Formula, Theory, Equilibrium interface separation deq [Å]
La(001) on GaN(11−20), r²SCAN+rVV10, 2.17
Au(001) on MgAl2O4(001) (spinel structure), r²SCAN+rVV10, 2.61
CuZn(110) on ZrC(110) (rock salt structure), r²SCAN+rVV10, 2.03
TiAl(101) on Si-terminated W5Si3(110), r²SCAN+rVV10, 1.74